DFT results

With r2SCAN meta-GGA, we obtain for samarium trihydride in I4/mmm (temperature: 600, doping: 20) (remark: 4f levels left out) a two-signed Seebeck coefficient at 600 K of -66 μV/K and a ratio of the best axis's power factor to that of a mix of grains, with electrons of 1.54.